Computed values

At the DFT-r2SCAN level, Na2PdC4N4 (space group P-1) shows a calculated band gap E_g of 3.5 eV. According to DFT-r2SCAN, the sodium gallium fluoride NaGaF4 (space group C2/m) has a mean atomic volume of 15 Å^3/atom. At the r2SCAN+rVV10 level, SnOBr2 (space group Immm) shows a magnetic moment of 0.0 Bohr magnetons per atom. At the Boltzmann equation in PET-MAD, on a structure that the potential relaxed and DFT didn't level, the lithium titanium oxide Li8TiO6 (space group P6_3cm) (temperature: 300) shows an average κ_L at 300 K (MLIP, BTE) of 5.77 W/(m K), an average lattice thermal conductivity without isotope scattering at 300 K from the Boltzmann transport equation with a machine-learned interatomic potential of 5.92 W/(m K), a MLIP-predicted mean relative line width of the phonon modes at 300 K from the Peierls-Boltzmann equation of 3.0 %, a proportion of lattice thermal conductivity due to interband phonon tunnelling at 300 K (Boltzmann transport, machine-learned interatomic potential) of 12 %, a four-phonon scattering rate normalized to the total rate for heat-carrying phonons at 300 K (BTE with MLP force constants) of 10 % and a Λ_50 at 300 K (phonon BTE, MLIP) of 25.9 nm. According to r2SCAN+rVV10, AlAgSi2P4 (space group I-42m) has a D_calc of 3.37 g/cm³ and an E_coh per atom of 4.10 eV atom⁻¹. Measurements on NbBr4 (orthorhombic) find a density of 4.65 g/cm³. According to r2SCAN+rVV10, NbBr4 (space group Cc) (no spin) has a D_calc of 4.83 g/cm³ and an E_coh per atom of 3.55 eV atom⁻¹. According to DFT-PBEsol, Ga3AlP2Sb2 (space group Pmm2) (remark: doubtful: the gap is so narrow that the bands may be inverted) has a hole effective mass m_h* harmonically averaged over directions of 0.094 m_0. At the DFT-r2SCAN level, ThIr2Ge2 (space group P4/nmm) shows a D_calc of 13.78 g/cm³, an E_compound − E_competing phases of -79 meV atom⁻¹, an E_coh per atom of 6.48 eV atom⁻¹ and a total DOS at the Fermi energy of 0.55 per eV per atom. At the DFT-r2SCAN level, the actinium iron palladium oxide Ac2FePdO6 (space group C2/m) shows a mean atomic volume of 13 Å^3/atom. According to PET-OMat-S (machine-learned potential), wurtzite ZnS (space group P63mc) (-0.5% uniaxial strain along [0001]) has a lowest zone-center optical phonon frequency (negative if imaginary) of 75.58 cm⁻¹. At the phonons alone in PBEsol, at 300 K level, the yttrium thorium sulfide YThS2 (space group R-3m) shows a 300 K mean free path of conduction electrons of 9.7 nm. According to DFT-PBEsol, NaSbN2 (space group R-3m) has a mean atomic volume of 13 Å^3/atom.